Computed values

## α-dibismuth trimolybdenum dodecaoxide
AM05 results
volume of the conventional unit cell (Z = 4): 969.0 Å³
volume per atom: 14.25 Å³